First-principles data

hexagonal Cu<sub>3</sub>Au<sub>3</sub>Ga (P6<sub>3</sub>/m) was studied in r2SCAN, where its states at the Fermi level per eV per atom of its element (Cu 3d) equals 0.097, its states at the Fermi level per eV per atom of its element (Au 5d) equals 0.081, its states at the Fermi level per eV per atom of its element (Ga 4s) equals 0.11 and its states at the Fermi level per eV per atom of its element (Ga 4p) equals 0.42.